{"formula": "Fe6RhIr", "sg": "P4/mmm", "xc": "r²SCAN", "ρλ along the worst axis [×10⁻¹⁶ Ω m²]": 14.4, "transport spin polarization [%]": 53}
{"formula": "YGd3O6", "sg": "#148", "xc": "r²SCAN shifted to the HSE06 gap", "photon energy hν at the 1 per micron onset of direct absorption [eV]": 5.60, "calculated absorption onset energy minus bandgap [eV]": 0.08, "photon energy hν at the 10 per micron onset of direct absorption [eV]": 6.23, "absorption coefficient at 589 nm from direct transitions [per μm]": 0.00, "limiting efficiency of a 0.5-micrometre-thick solar cell based on the direct absorption spectrum [%]": 0.0}
{"formula": "Rb3LaSb2O8", "sg": "P-3m1", "xc": "r²SCAN shifted to the HSE06 gap", "long-wavelength limit of the optical refractive index n_∞": 1.73, "high-frequency dielectric constant ε_∞": 2.98, "real part of the complex refractive index at 589 nm": 1.76, "Δn (long-wavelength limit)": 0.056, "birefringence at 589 nm": 0.059, "reciprocal dispersive power": 36}
{"formula": "parkerite-type Bi2Ni3Se2", "xc": "r²SCAN", "imaginary part of the interband dielectric function at 0.5 eV": 44, "imaginary part of the interband dielectric function at 0.75 eV": 36, "imaginary part of the interband dielectric function at 1 eV": 30, "imaginary part of the interband dielectric function at 1.25 eV": 26, "imaginary part of the interband dielectric function at 1.5 eV": 25, "imaginary part of the interband dielectric function at 2 eV": 18}
{"formula": "GaIn2SbAs4", "sg": "#121", "xc": "MACE-MPA-0 (machine-learned potential)", "remark": "without LO-TO splitting", "ω_max(Γ) [cm^-1]": 212}
{"formula": "Al2GaPt5", "sg": "#55", "xc": "r²SCAN", "unscreened free-electron (Drude) plasma energy [eV]": 3.79, "lowest unscreened intraband plasma energy over electric-field directions [eV]": 3.32, "lowest plasmon energy ħω_pl [eV]": 18.84, "−ε_1/ε_2 at 633 nm": 0.04, "solar absorptance of an opaque sample [%]": 42, "luminous transmittance of a 10 nm thick film [%]": 18}
{"formula": "Sc5C2", "sg": "R-3m", "xc": "r²SCAN", "density ρ [g cm⁻³]": 3.14, "energy relative to the most stable decomposition products [meV atom⁻¹]": 2, "cohesive energy (E_coh) [eV atom⁻¹]": 5.55, "Fermi-level density of states [per eV per atom]": 0.50}
{"formula": "Bi4IrBr2", "sg": "#12", "case": "193Ir Mössbauer spectrum", "xc": "r²SCAN+rVV10", "δ(Ir) relative to metallic Ir [mm/s]": -0.71}